[PBEsol, harmonic] cubic La4O in Pm-3m: ratio of the lowest phonon gap's upper edge to its lower (1 if there is no gap) by PBEsol = 1.72, zero-point energy by PBEsol = 23.0 meV per atom, vibrational entropy at 298 K by PBEsol = 219.5 J/(mol K)